HSE03 gives tetragonal hafnium silver germanide HfAgGe2 (P4/nmm) a V/N of 18 Å³/atom. PET-OMat-S (machine-learned potential) gives rhombohedral titanium niobium molybdenum nitride Ti2NbMo3N6 (R3) a V/N of 10 Å³/atom. rev-vdW-DF2 predicts that trigonal molybdenum zirconium sulfide Mo4ZrS10 (P-3m1) has a V/N of 18 Å³/atom. DFT-PBEsol predicts that WSe4 (P4/mcc) has a V/N of 22 Å³/atom.